## Cd2ZnSe3 (cadmium zinc selenide) (Imm2)
r2SCAN results
formation energy of the most stable exchange antisite pair: 0.03 eV

## Cr6O (P-31m)
r2SCAN results
cell volume per atom: 11 Å³/atom

## Ca-Au-Zn compound CaAuZn3 (I4mm)
r2SCAN results
calculated E_gap: 0.0 eV

## Cs2Li2CuGaS4 (Ibam)
the study of doping limits (r2SCAN, against HSE06's band edges) results
EF − EV at the p-type doping limit: 0.25 eV
n-type Fermi-level limit below EC: 1.93 eV

## Cu3VTe3Se (R3m), electrons
r2SCAN + SOC results
remark: The undoped crystal's own electrons and holes change the coefficient by 10 μV/K or more up to 10¹⁹ per cm³ at 600 K and up to 10²⁰ at 900 K, and the second set's often at heavier doping and lower temperature too. Those values, of which some even have their sign reversed, hang on the gap, and on giving electrons and holes the same relaxation time. r2SCAN usually makes a gap too narrow. HSE06 gives these bands a gap of 1.03 eV
maximum PF/τ at 300 K: 20 ×10¹⁰ W/(m K² s)
maximum PF/τ at 600 K: 35 ×10¹⁰ W/(m K² s)
maximum PF/τ at 900 K: 43 ×10¹⁰ W/(m K² s)

## MgNi2P2 (Fmmm)
PBEsol results
lattice parameter a: 5.394 Å
cell parameter along the b axis: 5.410 Å
lattice parameter c: 8.928 Å
crystal density: 5.191 g/cm^3
average nearest-neighbor distance ⟨dNN⟩: 2.342 Å
mean interatomic distance between phosphorus and its 5 nearest neighbouring atoms: 2.216 Å

## TiS2I2 (C2/m), sheet, 3 layers
HSE12s results
calculated minimum direct energy gap: 1.811 eV

## Ba-Sr-Ga compound BaSrGa (I4mm)
r2SCAN+rVV10 results
cell volume per atom: 40 Å³/atom